{"formula": "Co2MoB4", "sg": "Immm", "xc": "DFT-r2SCAN", "plasma frequency [eV]": 4.0, "rms Fermi velocity √⟨v_F²⟩ [×10⁶ m/s]": 0.44, "total DOS at the Fermi level (both spins) [per eV per atom]": 0.25, "electron–phonon coupling constant λ": 0.18, "transport electron-phonon coupling constant": 0.19, "phonon energy at 50% of the integrated transport EPC strength λtr [meV]": 29}
{"formula": "IrLaGe3", "sg": "I4mm", "xc": "DFT-r2SCAN", "ħω_p,a [eV]": 3.6, "Drude plasma energy ħω_p in the c direction [eV]": 4.2}
{"formula": "Zr10Ge7", "sg": "P-31m", "xc": "DFT-r2SCAN", "plasma frequency [eV]": 2.5, "rms Fermi velocity √⟨v_F²⟩ [×10⁶ m/s]": 0.32, "total DOS at the Fermi level (both spins) [per eV per atom]": 0.46, "electron–phonon coupling constant λ": 0.33, "transport electron-phonon coupling constant": 0.35, "phonon energy at 50% of the integrated transport EPC strength λtr [meV]": 17}
{"formula": "AlCo5", "sg": "Cmmm", "xc": "DFT-PBEsol", "plasma frequency of the majority-spin carriers [eV]": 3.6, "majority-spin electronic density of states N_↑(EF) [per eV per atom]": 0.24, "majority-spin electron–phonon coupling constant λ": 0.12, "transport EPC parameter in the majority spin channel": 0.13, "plasma frequency of the minority-spin carriers [eV]": 2.6, "minority-spin density of states at the Fermi level [per eV per atom]": 1.15}
{"formula": "cubic Laves phase Au2Na", "xc": "DFT-r2SCAN", "plasma frequency [eV]": 5.8, "rms Fermi velocity √⟨v_F²⟩ [×10⁶ m/s]": 1.04, "total DOS at the Fermi level (both spins) [per eV per atom]": 0.24, "electron–phonon coupling constant λ": 0.30, "transport electron-phonon coupling constant": 0.30, "phonon energy at 50% of the integrated transport EPC strength λtr [meV]": 7.0}
{"formula": "Sn2Rh2La", "sg": "P4/nmm", "xc": "DFT-r2SCAN", "ħω_p,a [eV]": 4.5, "Drude plasma energy ħω_p in the c direction [eV]": 2.5}
{"formula": "Pd3Te2", "sg": "Cmcm", "xc": "PBEsol + spin-orbit coupling", "ħω_p,a [eV]": 4.8, "b-axis plasma energy [eV]": 3.2, "Drude plasma energy ħω_p in the c direction [eV]": 5.1}
{"formula": "fluorite-type ScH2", "xc": "DFT-r2SCAN", "plasma frequency [eV]": 4.8, "rms Fermi velocity √⟨v_F²⟩ [×10⁶ m/s]": 0.60, "logarithmic average phonon frequency ω_log [meV]": 40, "coupling-weighted RMS phonon energy [meV]": 71, "product λ⟨ω²⟩ of electron-phonon coupling strength and mean-square phonon energy [meV²]": 1600, "median phonon energy weighted by α²F(ω)/ω [meV]": 30}
{"formula": "RhSr4", "sg": "Cmce", "xc": "DFT-r2SCAN", "plasma frequency [eV]": 2.6, "rms Fermi velocity √⟨v_F²⟩ [×10⁶ m/s]": 0.41, "logarithmic average phonon frequency ω_log [meV]": 7.9, "coupling-weighted RMS phonon energy [meV]": 9.6, "product λ⟨ω²⟩ of electron-phonon coupling strength and mean-square phonon energy [meV²]": 11, "median phonon energy weighted by α²F(ω)/ω [meV]": 8.5}